DFT results

Within HSE06+D3, LuIrSe₂S (space group Pnma, #62) is found to have a unit cell volume (20 atoms) of 371.0 Å³.

Na4TeO5 (space group P-1) was studied in GGA-PBEsol, where its volume of the unit cell equals 247.0 Å³ and its number of formula units Z equals 2.

CdCoO₂ (space group P4̄m2, #115) was studied in DFT-LDA (remark: not the ground state), where its volume of the conventional unit cell equals 51.51 Å³, its number of atoms in the cell equals 4 and its volume per atom equals 12.88 Å³.

Cu₄MnCdSn₂S₈ (space group Amm2, #38) was studied in GGA-PBE, where its unit-cell volume (32 atoms) equals 680.0 Å³.

α-Zr (space group P63/mmc) was studied in GGA-PBE, where its conventional cell volume (2 atoms) equals 46.62 Å³.

yttrium ultraphosphate (space group P1, #1) was studied in r²SCAN, where its unit cell volume (40 atoms) equals 509.2 Å³.

Ba₃GeS₅ (space group Pnma, #62) was studied in optB86b-vdW, where its unit-cell volume (Z = 4) equals 979.6 Å³.

Within r²SCAN+rVV10, Ga₂GeTe₄ (space group I4̄, #82) is found to have a unit cell volume of 461.4 Å³ and a number of formula units Z of 2.